Compound	Space group	Functional	Result
U2SnS6	C2/m	r2SCAN+rVV10 shifted to the HSE06 gap	calculated onset above band gap 0.14 eV; onset of direct absorption at 10 per μm 1.79 eV; direct absorption at 589 nm 18 per μm; efficiency of an ideal solar cell 0.5 μm thick by direct absorption 27.4 %
EuAsO2Cl	P2_1/m	r2SCAN shifted to the HSE06 gap	calculated onset above band gap 0.04 eV; onset of direct absorption at 10 per μm 2.55 eV; direct absorption at 589 nm 0.00 per μm; efficiency of an ideal solar cell 0.5 μm thick by direct absorption 13.5 %
Rb3Tl4Cl8	C2/m	r2SCAN+rVV10 shifted to the HSE06 gap	calculated onset above band gap 0.07 eV; onset of direct absorption at 10 per μm 4.00 eV; direct absorption at 589 nm 1.3 per μm; efficiency of an ideal solar cell 0.5 μm thick by direct absorption 6.0 %
C6H6Br2	P3221	r2SCAN+rVV10 shifted to the HSE06 gap	calculated onset above band gap 0.07 eV; onset of direct absorption at 10 per μm 3.04 eV; direct absorption at 589 nm 0.00 per μm; efficiency of an ideal solar cell 0.5 μm thick by direct absorption 4.2 %
K2WCl4F2	C2/m	r2SCAN+U+rVV10 shifted to the HSE06 gap	calculated onset above band gap 1.61 eV; onset of direct absorption at 10 per μm 3.62 eV; direct absorption at 589 nm 0.00 per μm; efficiency of an ideal solar cell 0.5 μm thick by direct absorption 3.3 %
C14H8CuN6O2	P-1	r2SCAN+rVV10 shifted to the HSE06 gap	calculated onset above band gap 0.79 eV; onset of direct absorption at 10 per μm 3.48 eV; direct absorption at 589 nm 0.00 per μm; efficiency of an ideal solar cell 0.5 μm thick by direct absorption 4.2 %
Co3MnO8	R-3m	r2SCAN+U+rVV10 shifted to the HSE06 gap	calculated onset above band gap 0.15 eV; onset of direct absorption at 10 per μm 2.96 eV; direct absorption at 589 nm 0.00 per μm; efficiency of an ideal solar cell 0.5 μm thick by direct absorption 11.5 %
ScInS2	R3m	r2SCAN shifted to the HSE06 gap	calculated onset above band gap 1.34 eV; onset of direct absorption at 10 per μm 2.28 eV; direct absorption at 589 nm 0.00 per μm; efficiency of an ideal solar cell 0.5 μm thick by direct absorption 5.2 %
InAlSe3	C2/m	r2SCAN+rVV10 shifted to the HSE06 gap	calculated onset above band gap 0.21 eV; onset of direct absorption at 10 per μm 2.35 eV; direct absorption at 589 nm 3.0 per μm; efficiency of an ideal solar cell 0.5 μm thick by direct absorption 23.4 %
Mg14MnCrO16	Pmmm	r2SCAN+U shifted to the HSE06 gap	calculated onset above band gap 0.21 eV; onset of direct absorption at 10 per μm 4.85 eV; direct absorption at 589 nm 0.00 per μm; efficiency of an ideal solar cell 0.5 μm thick by direct absorption 2.4 %
Rb2Ce2USe6	C2/m	r2SCAN+rVV10 shifted to the HSE06 gap	calculated onset above band gap 0.16 eV; direct absorption at 589 nm 0.00 per μm; efficiency of an ideal solar cell 0.5 μm thick by direct absorption 5.8 %
Sr3AlSb3	Cmce	r2SCAN+rVV10 shifted to the HSE06 gap	calculated onset above band gap 0.45 eV; onset of direct absorption at 10 per μm 1.99 eV; direct absorption at 589 nm 12 per μm; efficiency of an ideal solar cell 0.5 μm thick by direct absorption 21.9 %
Sr2ZnRhO6	P21/c	r2SCAN shifted to the HSE06 gap	calculated onset above band gap 0.20 eV; onset of direct absorption at 10 per μm 1.53 eV; direct absorption at 589 nm 41 per μm; efficiency of an ideal solar cell 0.5 μm thick by direct absorption 28.6 %
NaUSn2S6	R3	r2SCAN+rVV10 shifted to the HSE06 gap	calculated onset above band gap 0.21 eV; onset of direct absorption at 10 per μm 1.18 eV; direct absorption at 589 nm 12 per μm; efficiency of an ideal solar cell 0.5 μm thick by direct absorption 25.0 %
CeYCl5	P2_1/m	r2SCAN+U shifted to the HSE06 gap	calculated onset above band gap 0.46 eV; onset of direct absorption at 10 per μm 1.50 eV; direct absorption at 589 nm 0.52 per μm; efficiency of an ideal solar cell 0.5 μm thick by direct absorption 17.7 %
AgScSnSeS2	Cmcm	r2SCAN shifted to the HSE06 gap	calculated onset above band gap 0.76 eV; onset of direct absorption at 10 per μm 2.17 eV; direct absorption at 589 nm 2.5 per μm; efficiency of an ideal solar cell 0.5 μm thick by direct absorption 11.6 %